Simulation summary

Q: What does an estimate of Ce³⁺'s light (r2SCAN+U ΔSCF and a learned potential's force constants) give for AlSe3Y (space group P2_1/c)?
A: The estimated ΔE_Stokes(Ce³⁺) is 0.22 eV and the estimated bandwidth of each component of the Ce³⁺ emission doublet at 300 K is 182 meV.

Task: estimate the r²SCAN result for Cu2ZnO4 (space group R3m).
Answer: maximum spin moment within an atomic sphere 0.93 μ_B

Task: estimate the r²SCAN result for Ir2Pt (space group P-3m1).
Answer: perceptual lightness L* 89, a* (CIELAB colour) 1, CIELAB b* 2 and C* value in CIELAB color space 2

Task: estimate the r2SCAN+rVV10 result for the tetragonal ZrS(001)/fcc Cu(100) interface.
Answer: W_sep 1.47 J/m2, shortest distance across the interface 2.50 angstrom and contact potential difference -1.09 eV

Task: estimate the r2SCAN+U result for CoMgO4Si (space group Pnma).
Answer: average volume per atom 10.5 A^3/atom

Q: What does r²SCAN give for CuCd2AlTe4 (space group I-42m)?
A: The net magnetic moment μ is 0.00 μB/atom.

Task: estimate the PET-OMat-S (machine-learned potential) result for Co7Mo3TiW2 (space group R3m).
Answer: frequency of the lowest Γ-point optical mode (negative values denote imaginary frequencies) 41.85 cm-1

Q: What does r2SCAN+rVV10 give for the monoclinic Ga2Se3(010)/cubic ScNiSb(110) interface, fit 2?
A: The W_sep is 1.35 J/m2, the shortest distance across the interface is 2.24 angstrom and the interface dipole is 0.705 eV.

Q: What does LDA give for the (110) surface of Ti2Pd2GaSb (space group I-42d) (8.5 Å film)?
A: The work function is 4.10 eV.

Task: estimate the PET-OMat-S (machine-learned potential) result for S2SnSr (space group R-3m).
Answer: frequency of the lowest Γ-point optical mode (negative values denote imaginary frequencies) 39.45 cm-1

Q: What does r²SCAN give for HgNpO8P2 (space group C2/m)?
A: The m_h* along a is 42 m_0.

Q: What does HSE06 give for O4Sb2Sr (space group C2/m)?
A: The electronic dielectric constant is 3.88, the refractive index (RI) is 1.97, the Δn is 0.214, the sub-gap reflectivity R is 0.107 and the electronic polarizability is 14.7 Å³ per formula unit.

Q: What does r²SCAN give for CoCuNSr2 (space group P4/mmm)?
A: The spectral reflectance R(λ) at 450 nm is 43 %, the spectral reflectance R(λ) at 550 nm is 43 %, the spectral reflectance R(λ) at 633 nm is 40 % and the spectral reflectance R(λ) at 650 nm is 40 %.

Q: What does r²SCAN give for P substituting for C in ScZrSnC (space group P-6m2) (1 in 8)?
A: The energy of substitution is -0.48 eV.

Task: estimate the r2SCAN+rVV10 result for AsRhSe (space group Pbca).
Answer: theoretical density 7.98 g/cc, energy above the convex hull of competing phases 25 meV per atom and cohesive energy (E_coh) 4.53 eV atom⁻¹
When AsRhSe (pyrite type, Pa-3) is measured, the density is 8.16 g/cm³ (298 K, X-ray density).

Q: What does r²SCAN give for Ca2NF (space group Fd-3m)?
A: The electronic dielectric constant is 4.03, the ε_ionic is 12.9, the refractive index (RI) is 2.01, the Δn is 0.000, the sub-gap reflectivity R is 0.112 and the electronic polarizability is 7.35 Å³ per formula unit.

Task: estimate the r2SCAN with HSE06 band edges result for interstitial Zr in Ba3Zr2O7 (space group I4/mmm) (remark: further charges may be stable).
Answer: zero-phonon line energy E_ZPL for capture of a hole by the defect with charge +3 4.02 eV, reorganisation energy λ for hole capture by a centre of charge +3 1.06 eV, avg. phonon energy (h⁺ capture at q = +3) 64 meV, lower bound on the electron–phonon coupling strength (Huang–Rhys S) for hole capture at defect charge +3 16.6, ΔE_b (classical, nonradiative hole capture, q = +3) 2.06 eV and vertical emission energy for radiative hole capture by the +3 state 2.96 eV

Task: estimate the r2SCAN+rVV10 with HSE06 band edges result for PtSe2 on ZrNI.
Answer: CBO (PtSe2 − ZrNI) 0.168 eV

Task: estimate the r²SCAN result for AsBi2Pt6 (space group C2/m).
Answer: minimum platinum–arsenic bond distance d_min 2.48 angstrom and minimum platinum–bismuth bond distance d_min 2.95 angstrom

Task: estimate the r2SCAN+rVV10 result for the rock-salt KF(100)/α-CdP2(100) interface.
Answer: W_sep 0.423 J/m2, shortest distance across the interface 2.38 angstrom and interface dipole -1.64 eV

Q: What does HSE06 with spin–orbit coupling give for negative charge carriers (e⁻) in N2SiSr (space group P2_1/c)?
A: The (S²σ/τ)_max at T = 300 K is 5.8 ×10¹⁰ W/(m K² s), the (S²σ/τ)_max at T = 600 K is 16 ×10¹⁰ W/(m K² s) and the (S²σ/τ)_max at T = 900 K is 28 ×10¹⁰ W/(m K² s).

Q: What does r²SCAN give for a neutral vacant O site in Ruddlesden-Popper Mn2O7Sr3?
A: The net moment change per monovacancy (ΔM_vac) is 0.00 μ_B.

Task: estimate the r²SCAN result for Ga6Ge2Li2Ni9 (space group R-3m).
Answer: ΔH_f -0.35 eV atom⁻¹

Q: What does r2SCAN+rVV10 give for SSeTi (space group P-3m1)?
A: The average volume per atom is 20.7 A^3/atom.

Task: estimate the r²SCAN result for Mg migration by the vacancy mechanism in CoSi2 (space group Fm-3m) (fluorite-type, on Co's site, paired with a vacancy of Co).
Answer: migration barrier in all three dimensions 3.27 eV and peak energy of the highest guest-atom jump 2.96 eV

Task: estimate the r²SCAN result for Hf2CuIn (space group I4/mmm).
Answer: calculated electronic band gap E_g with SOC included 0.00 eV

Q: What does MACE-MPA-0 (machine-learned potential) give for KNaCeCl6 (space group Cm)?
A: The ΔH_f is -2.07 eV atom⁻¹.

Task: estimate the r²SCAN result for O6SrTeTi (space group P312).
Answer: V_zz at the Sr nucleus -3.45 ×10²¹ V/m², (V_xx − V_yy)/V_zz at the Sr site 0.00, modulus of the strontium nuclear quadrupole coupling e²Qq/h 25.5 MHz, maximum strontium nuclear quadrupole resonance (NQR) frequency 4.24 MHz, V_zz at the Ti nucleus 1.66 ×10²¹ V/m² and (V_xx − V_yy)/V_zz at the Ti site 0.00

Task: estimate the r2SCAN+rVV10 with HSE06 band edges result for an Y substitutional on Cd in Br3CdCs (space group P6_3/mmc) (in the growth that favours it most).
Answer: charge-state +1 formation energy (E_F at the VB maximum) -2.27 eV and charge-state -1 formation energy (E_F at the VB maximum) 4.57 eV

Q: What does HSE12s give for CGaW2 (space group R-3m) (remark: without LO-TO splitting)?
A: The top zone-centre optical mode is 695 cm-1.

Task: estimate the r²SCAN result for Ga3Mg6Sr2 (space group P-62m).
Answer: V_zz at the Sr nucleus -0.51 ×10²¹ V/m², (V_xx − V_yy)/V_zz at the Sr site 0.00, modulus of the strontium nuclear quadrupole coupling e²Qq/h 3.78 MHz, maximum strontium nuclear quadrupole resonance (NQR) frequency 0.631 MHz, V_zz at the Ga nucleus -2.56 ×10²¹ V/m² and (V_xx − V_yy)/V_zz at the Ga site 0.76

Task: estimate the r²SCAN result for La2O6SnZn (space group R-3).
Answer: ΔH_f -2.76 eV atom⁻¹